formula & space group & system & functional & remark & result \\
\hline
Cu$_{2}$Ge$_{2}$Te$_{3}$ & R$\bar{3}$m & - & r2SCAN+rVV10 & - & volume 23 Å³/atom \\
Ag$_{3}$PdBr$_{6}$Cl$_{2}$ & C2/m & - & r2SCAN+rVV10 & - & interband ε2 (3 eV) 2.5; interband ε2 (5 eV) 2.5 \\
SrCuBi & P63/mmc & - & HSE06 & - & theoretical least direct gap 0.25 eV; theoretical band gap with spin-orbit coupling 0.00 eV \\
Hf$_{3}$ZrO$_{8}$ & I$\bar{4}$2m & - & r2SCAN & - & shear modulus 63.0 GPa; Young's modulus 171 GPa; Poisson ratio 0.36; density 9.37 g/cm³; hydrostatic bulk modulus 189 GPa; universal anisotropy index 7.5 \\
Au2CdZn & I4/mmm & - & LDA (VWN) & - & density of states within about 0.2 eV of the Fermi level 0.251 states/eV per atom; mean Fermi velocity 14.27 10⁵ m/s \\
Zr$_{3}$Zn$_{4}$Se & I4/mcm & In$_\text{Zn}$, site fraction 1/16 & r2SCAN & - & substitution energy 0.3 eV \\
CdFe$_{2}$Te$_{4}$ & I$\bar{4}$2m & - & r2SCAN & - & largest atomic moment 3.44 μB; magnetisation 0.00 T; lead of parallel spins over the best other order -390 meV per magnetic atom \\
wurtzite beryllium oxide & P6$_{3}$mc & v$_\text{O}$ & DD-RSH-CAM & further charges may be stable & emission width at 300 K (electron capture at charge +1) 1.00 eV \\
C$_{16}$H$_{14}$CdN$_{4}$O$_{2}$Se$_{2}$ & P2$_{1}$/c & - & r2SCAN+rVV10 & - & mean Bader basin volume (Cd) 16.0 Å³; mean Bader basin volume (C) 10.3 Å³; mean Bader basin volume (O) 19.5 Å³; mean Bader basin volume (N) 17.1 Å³; mean Bader basin volume (H) 6.2 Å³; mean Bader basin volume (Se) 34.2 Å³ \\
InNb6Te8 & P-6 & - & r2SCAN & - & theoretical band gap 0.0 eV \\
CsCuTiSe3 & P21/m & - & HSE06 & - & theoretical band gap 0.7 eV \\
CaB6O10 & P21/c & - & r2SCAN & - & rms displacement at 298 K (Ca, a) 0.101 Å; rms displacement at 298 K (Ca, b) 0.109 Å; rms displacement at 298 K (Ca, c) 0.107 Å; rms displacement at 298 K (B, a) 0.088 Å; rms displacement at 298 K (B, b) 0.085 Å; rms displacement at 298 K (B, c) 0.082 Å \\
gallium(II) sulfide (GaS) & Pnnm & (001) surface plane, film thickness 10.9 Å & PBEsol & - & surface energy 0.6 J/m2 \\
CaCuSiGe$_{2}$ & I4mm & - & HSE06 & - & density of states within about 0.2 eV of the Fermi level 0.185 states/eV per atom \\
C54-TiSi$_{2}$(111) contact on Si(001) with Te_Si at the interface & - & incorporated dose: 1.12x10^14 at/cm2 & HSE06 & an idealized interface; the same calculation in r2SCAN failed its lab check & electron barrier 0.37 eV; hole barrier 0.78 eV \\
P63mc BeO(11-20) on C2/c GdNbO4(110) & - & - & r2SCAN+rVV10 with HSE06 band edges & 4f levels left out & valence offset (film less substrate) -0.665 eV; conduction offset (film less substrate) 3.74 eV \\
LaNiZnGa$_{2}$ & Imm2 & - & r2SCAN & - & interband ε2 (0.5 eV) 66; interband ε2 (0.75 eV) 47; interband ε2 (1 eV) 34; interband ε2 (1.25 eV) 26; interband ε2 (1.5 eV) 20; interband ε2 (2 eV) 15 \\
MgCd$_{4}$Se$_{2}$Te$_{3}$ & R3m & - & r2SCAN & - & lowest optical phonon at the zone centre (negative if imaginary) 22.22 cm⁻¹ \\
MoMn2B4 & Immm & (130) surface & r2SCAN & - & surface energy 2.4 J/m2 \\
Ir$_{4}$PdPt$_{3}$ & I4/mmm & - & r2SCAN & - & volume 15 Å³/atom \\
GaTeBr & Cmc21 & - & r2SCAN+rVV10 & - & electron mass within layers 0.33 m_e; electron density of states mass 1.1 m_e; effective density of conduction states at 300 K 2.8e+19 per cm³; distance to the next conduction band 0.06 eV; hole mass 0.76 m_e; hole mass within layers 0.55 m_e \\
Ti$_{6}$SnBi & Amm2 & - & r2SCAN & - & plasma frequency 1.66 eV; rms Fermi velocity 1.86 ×10⁵ m/s; resistivity times mean free path 36.2 ×10⁻¹⁶ Ω m²; lowest plasma frequency 1.50 eV; highest plasma frequency 1.76 eV; resistivity times mean free path along best axis 34.6 ×10⁻¹⁶ Ω m² \\
Cu$_{5}$In(11$\bar{2}$1) surface & P$\bar{6}$2m & - & r2SCAN & - & surface energy 1.3 J/m2 \\
CmOI & Pmmn & - & r2SCAN+rVV10 & - & energy of formation -2.7 eV/atom \\
Sr$_{2}$ZnO$_{2}$BrCl & I4mm & - & r2SCAN & - & electron density of states mass 0.40 m_e; effective density of conduction states at 300 K 6.4e+18 per cm³; distance to the next conduction band 1.12 eV; hole mass 0.74 m_e; hole density of states mass 1.9 m_e; effective density of valence states at 300 K 6.5e+19 per cm³ \\
La$_{4}$IrPTe$_{2}$ & P2/m & - & r2SCAN+rVV10 & - & field gradient Vzz (P) -1.85 ×10²¹ V/m²; field gradient's asymmetry (P) 0.33 \\
Sc$_{3}$NiZn$_{2}$ & Cmmm & - & r2SCAN & - & volume 17 Å³/atom \\
In$_{4}$W$_{8}$O$_{27}$ & Cmm2 & - & B3LYP & - & theoretical band gap 2.4 eV \\
Tl2Te3 & C2/c & (100) surface, ending in Te over Tl, from the bulk band edges & HSE06 & - & surface ionization energy 5.0 eV \\
PrCrO3 & Pnma & at 600 K & r2SCAN+U & - & cubic forces at classical thermal displacements percent of harmonic 19; four phonon percent of heat carrying phonons scattering 9; tunnelling percent of conductivity 14 \\
hexagonal YInO$_{3}$(10$\bar{1}$0)/cubic ScPtSb(100) junction & - & - & r2SCAN+rVV10 & - & work of separation 1.94 J/m²; shortest distance across 1.91 Å; interface dipole -0.881 eV \\
Am(HF)(BF$_{4}$)$_{2}$F & P2$_{1}$/m & - & r2SCAN & - & net moment 0.4 μB/atom \\